First-principles data

r²SCAN gives Sc5Rh6In (Immm) a resistivity times mean free path along worst axis of 30.3 ×10⁻¹⁶ Ω m².

r²SCAN gives Zr₂VZnN (P4/mmm, #123) a resistivity times mean free path along worst axis of 101 ×10⁻¹⁶ Ω m².

r²SCAN predicts that SrPd₄Si₄ (P4₂/nmc, #137) has a resistivity times mean free path along worst axis of 23.1 ×10⁻¹⁶ Ω m².

r²SCAN predicts that Ca₃Au₉In₂ (Immm, #71) has a resistivity times mean free path along worst axis of 22.7 ×10⁻¹⁶ Ω m².

r²SCAN gives Ir2TaAl (P4/mmm) a resistivity times mean free path along worst axis of 10.4 ×10⁻¹⁶ Ω m².

r²SCAN predicts that MgV₂Pd₉ (P4/mmm, #123) has a resistivity times mean free path along worst axis of 29.4 ×10⁻¹⁶ Ω m².

r²SCAN gives MgAg₄Au₂ (P1, #1) a resistivity times mean free path along worst axis of 13.2 ×10⁻¹⁶ Ω m².

r²SCAN predicts that Nb₂Cr₃Si (P6₃/mmc, #194) has a resistivity times mean free path along worst axis of 23.6 ×10⁻¹⁶ Ω m².

r2SCAN+rVV10 predicts that Mg₅BiSb₂ (Immm, #71) has a resistivity times mean free path along worst axis of 47.1 ×10⁻¹⁶ Ω m².

r²SCAN gives Cr₂Pd₆Au (Fmmm, #69) a resistivity times mean free path along worst axis of 19.1 ×10⁻¹⁶ Ω m².

r²SCAN gives TiRhPdIn (I-4m2, #119) a resistivity times mean free path along worst axis of 68.2 ×10⁻¹⁶ Ω m².

r²SCAN gives ZrTi₄Ru₅ (P4/mmm, #123) a resistivity times mean free path along worst axis of 19.8 ×10⁻¹⁶ Ω m².

r²SCAN gives YAg3Ga (Pmmn) a resistivity times mean free path along worst axis of 18.2 ×10⁻¹⁶ Ω m².

r²SCAN gives IrPt₂Zn₄ (Cmmm, #65) a resistivity times mean free path along worst axis of 28.4 ×10⁻¹⁶ Ω m².

r²SCAN gives Cr₂Mn₃C₂ (C2/c, #15) a resistivity times mean free path along worst axis of 61.7 ×10⁻¹⁶ Ω m² and a spin polarisation of current of -3 %.

r²SCAN gives ScRhPd₂ (P4/mmm, #123) a resistivity times mean free path along worst axis of 9.06 ×10⁻¹⁶ Ω m².

r²SCAN gives Ni₄Pd₂Pt₃ (C2/m, #12) a resistivity times mean free path along worst axis of 9.76 ×10⁻¹⁶ Ω m² and a spin polarisation of current of 31 %.

r²SCAN predicts that LaSc₂Cu₉ (P6₃/mmc, #194) has a resistivity times mean free path along worst axis of 15.5 ×10⁻¹⁶ Ω m².

r²SCAN predicts that Zr₃Pt (Cmcm, #63) has a resistivity times mean free path along worst axis of 24.8 ×10⁻¹⁶ Ω m².

r²SCAN gives V₂WCr₃ (Cmmm, #65) a resistivity times mean free path along worst axis of 8.83 ×10⁻¹⁶ Ω m² and a spin polarisation of current of -29 %.

r²SCAN gives CaPd4Sn6 (I-42m) a resistivity times mean free path along worst axis of 27.9 ×10⁻¹⁶ Ω m².

r²SCAN gives SrYS2 (R-3m) a resistivity times mean free path along worst axis of 22.8 ×10⁻¹⁶ Ω m².

r2SCAN+rVV10 gives YAuBi₂ (I4/mmm, #139) a resistivity times mean free path along worst axis of 39.0 ×10⁻¹⁶ Ω m².

r2SCAN+rVV10 gives Hf2NbSe6 (C2/m) a resistivity times mean free path along worst axis of 262 ×10⁻¹⁶ Ω m².